Computed values

Crystal  Space group  Theory  Average QTAIM atomic volume of Rb [Å3]  Average QTAIM atomic volume of Na [Å3]  Average QTAIM atomic volume of Tl [Å3]  Average QTAIM atomic volume of Br [Å3]
Rb2NaTl3Br6  C2/m  r2SCAN+rVV10  28.4  10.4  33.8  42.8